{"formula": "B2 RuAl", "sg": "Pm3̄m, cubic", "xc": "DFT-PBE", "unit cell volume [Å³]": 27.10, "number of formula units Z": 1}
{"formula": "Ga₂S₃", "sg": "R3̄m, rhombohedral", "xc": "HSE06+D3", "unit cell volume (hexagonal axes, 15 atoms) [Å³]": 270.9}
{"formula": "CO2", "sg": "P42/mnm", "xc": "vdW-DF-cx", "unit cell volume (6 atoms) [Å³]": 95.22}
{"formula": "FrLiMgTeSe", "sg": "C222₁, orthorhombic", "xc": "DFT-PBEsol", "unit cell volume (Z = 4) [Å³]": 614.0}
{"formula": "Ba₂Sr₂P₂O", "sg": "I4/mmm, tetragonal", "xc": "DFT-r2SCAN", "unit cell volume (14 atoms) [Å³]": 399.2}
{"formula": "MnFe2In3", "sg": "P4/mmm", "xc": "DFT-r2SCAN", "remark": "not the ground state; doubtful: it relaxed to a cell whose proportions differ from the given one's by over 8%", "unit cell volume (6 atoms) [Å³]": 103.7}
{"formula": "ScSbO₄", "sg": "Cmmm, orthorhombic", "xc": "DFT-PBEsol", "unit cell volume [Å³]": 142.4, "number of atoms in the cell": 12}
{"formula": "BaMgAu₂Zn", "sg": "I4̄m2, tetragonal", "xc": "DFT-PBEsol", "unit cell volume (Z = 2) [Å³]": 231.1}